Calculations on tetragonal CoPd$_{3}$Pt$_{4}$ (space group I4/mmm) with r2SCAN yield a Co-site field-gradient asymmetry parameter of 0.00.

Calculations on BaSrCaAg (space group P4mm) with r2SCAN yield a Ba-site field-gradient asymmetry parameter of 0.00 and a Sr-site field-gradient asymmetry parameter of 0.00.

With r2SCAN, we obtain for tetragonal AuMnNi$_{2}$ (space group P4/mmm) a Mn-site field-gradient asymmetry parameter of 0.00, a main component V$_{zz}$ of the EFG tensor at Ni of 1.67 ×10²¹ V/m² and a Ni-site field-gradient asymmetry parameter of 0.74.

Calculations on tetragonal ErPt$_{2}$Si$_{2}$ (space group I4/mmm) with r2SCAN yield a Si-site field-gradient asymmetry parameter of 0.00.

Calculations on cubic CuO$_{12}$Sr$_{4}$Ti$_{3}$ (space group Im-3m) with r2SCAN yield a Ti-site field-gradient asymmetry parameter of 0.00, a magnitude of the Ti quadrupole coupling constant of 14.7 MHz and a maximum titanium nuclear quadrupole resonance (NQR) frequency of 3.15 MHz.

Calculations on tetragonal ordered Y$_{3}$Mg$_{0.5}$Zn$_{0.5}$ (space group I4/mmm) with r2SCAN yield a Zn-site field-gradient asymmetry parameter of 0.00.